Simulation summary

In3Te (indium telluride) in Imma | r2SCAN+rVV10 | interband ε2 (3 eV): 13 | interband ε2 (5 eV): 4.7
Sr2Zn3InSn4 in P-4m2 | r2SCAN | interband ε2 (0.5 eV): 17 | interband ε2 (0.75 eV): 12 | interband ε2 (1 eV): 13 | interband ε2 (1.25 eV): 16 | interband ε2 (1.5 eV): 20 | interband ε2 (2 eV): 27
intermetallic NiAgZn4 in C2/m | r2SCAN | interband ε2 (3 eV): 13 | interband ε2 (5 eV): 5.3
intermetallic Ti2Cr in I4/mmm | r2SCAN | interband ε2 (0.5 eV): 35 | interband ε2 (0.75 eV): 33 | interband ε2 (1 eV): 33 | interband ε2 (1.25 eV): 31 | interband ε2 (1.5 eV): 27 | interband ε2 (2 eV): 24